ScMoV₄ in #216 by PBEsol+DMFT -> Sommerfeld coefficient γ 47.352 mJ/(mol K²)
MgAg2SiS4 in I-42m by PET-OMAD-S (machine-learned potential) -> lowest optical phonon frequency at Γ (imaginary shown as negative) 53.62 cm⁻¹, average linear CTE at room temperature 8.463 10⁻⁶/K, macroscopic Grüneisen parameter at room temperature 0.944, constant-pressure heat capacity at room temperature 177.84 J/(mol K), S_298.15 256.64 J/(mol K)